DFT results

With r2SCAN meta-GGA, we obtain for orthorhombic AlPt2 (#51) a shortest Pt–Al distance of 2.52 Å.
With r2SCAN meta-GGA, we obtain for orthorhombic Nb3NiRu2 (#65) a shortest Nb–Ni distance of 2.46 Å and a shortest Nb–Ru distance of 2.66 Å.
Calculations on rhombohedral F6ITl (#166) with r2SCAN meta-GGA yield a mean atomic volume of 17.7 Å³ per atom.
Calculations on negative charge carriers (e⁻) in tetragonal Al2GeTe (#122) with r2SCAN+SOC yield a Seebeck coefficient α for a doping density of 1e+18/cm³ at 900 K of -636 μV K⁻¹, a Seebeck coefficient α for a doping density of 1e+19/cm³ at 900 K of -442 μV K⁻¹, a Seebeck coefficient α for a doping density of 1e+20/cm³ at 900 K of -251 μV K⁻¹ and a Seebeck coefficient α for a doping density of 1e+21/cm³ at 900 K of -106 μV K⁻¹.
Calculations on orthorhombic B20Mo11Nb4 (#71) with r2SCAN meta-GGA yield a real part of the dielectric function at 633 nm of -15 and an absorptive part ε2 of the complex permittivity for 633 nm light of 22.
Calculations on a KAlF4(001) (P4/mbm)/CaO(100) (Fm-3m) junction with r2SCAN+rVV10 with HSE06 band edges yield a valence band offset ΔEv (positive if lower in CaO) of -3.46 eV and a conduction band offset ΔEc (positive if lower in CaO) of 0.923 eV.
With r2SCAN meta-GGA, we obtain for MgPd3 (P63/mmc) a net magnetic moment μ of 0.04 μB/atom.
With HSE06 hybrid DFT, we obtain for hexagonal IrRu7 (#187) a theoretical energy band gap of 0.00 eV.
With DFT (PBEsol), we obtain for NaBSiS4 (I-4) an elastic stiffness c13 of 32.79 GPa, an elastic stiffness c33 of 53.11 GPa, an elastic stiffness c44 of 22.25 GPa and a polycrystalline longitudinal sound velocity of 5.572 km s⁻¹.
Calculations on rhombohedral Ag2Cl6KY (#148) with DFT (PBEsol) yield a theoretical energy band gap of 3.12 eV.
With r2SCAN meta-GGA, we obtain for YAG (YAG) a K0 of 187 GPa. In the lab, it shows a bulk modulus of 178.2 GPa (ceramic).
With HSE06+SOC, we obtain for rhombohedral Nb3O6Zr (#148) an intrinsic carrier conc. (T = 900 K) of 4.6e+15 per cm³.